Calculated properties

formula & space group & case & functional & remark & result \\
\hline
InGa$_{2}$B$_{2}$P$_{5}$ & R3m & - & r²SCAN & doubtful & conduction-band effective mass 0.25 m_e \\
Rh$_{3}$CoGa$_{2}$ & P2/m & - & PBEsol & doubtful: it relaxed to a cell whose proportions differ from the given one's by over 8% & lowest optical phonon frequency at Γ (imaginary shown as negative) 68.84 cm⁻¹ \\
Mg$_{2}$Pd$_{5}$ & C2/c & - & r²SCAN & - & bare conduction-electron plasma energy E$_{p}$ 4.12 eV; minimum unscreened plasma energy over polarizations 3.71 eV; −ε$_{1}$/ε$_{2}$ at 633 nm 0.37; solar absorptance at zero transmittance 36 %; luminous transmittance of a 10 nm thick film 25 %; energy width ΔE of the hyperbolic window 0.00 eV \\
NdBr$_{3}$ & Cmcm & - & mTASK & - & maximum atom-resolved spin moment 2.960 Bohr magnetons \\
SrBaNBr & R$\bar{3}$m & - & PBEsol & doubtful & hole conductivity effective mass (directional harmonic mean) 2.969 m_e \\
Hf$_{2}$CuGa & Amm2 & - & r²SCAN & - & nearest-neighbour Cu–Ga distance 2.49 Å; nearest-neighbour Hf–Cu distance 2.77 Å; nearest-neighbour Hf–Ga distance 2.78 Å \\
SrRu$_{2}$S$_{4}$O$_{2}$ & C2 & +2% (001) biaxial strain & r²SCAN & - & lowest optical phonon frequency at Γ (imaginary shown as negative) 52.66 cm⁻¹ \\
AsOFCl$_{2}$ & P2$_{1}$/c & at a pressure of 2 GPa & HSE06+D3 & - & theoretical smallest direct gap 5.069 eV \\